1. ordered Na<sub>0.75</sub>Li<sub>0.25</sub>AuBr<sub>2</sub> (space group R-3m, #166): PET-OMat-S (machine-learned potential) unit cell volume (hexagonal axes, 48 atoms) 1625 Å³
2. Co<sub>3</sub>NiGeSi<sub>3</sub> (space group R3, #146): DFT (PBE) volume of the conventional unit cell (hexagonal axes, Z = 3) 273.5 Å³, volume per atom 11.40 Å³
3. C15 LaOs<sub>2</sub> (space group Fd-3m, #227): PET-OMat-S (machine-learned potential) volume of the unit cell (Z = 8) 467.7 Å³, volume per atom 19.49 Å³
4. Na<sub>2</sub>LiInBr<sub>6</sub> (space group R3, #146): PET-MAD-S 1.6 (machine-learned potential) unit cell volume (hexagonal axes, 30 atoms) 883.3 Å³